r2SCAN gives cubic Ra2YNbO6 in Fm-3m a net magnetic moment of 0.00 μB/formula unit.
r2SCAN gives hexagonal Ti2PbC in P63/mmc a net magnetic moment of 0.00 μB/formula unit.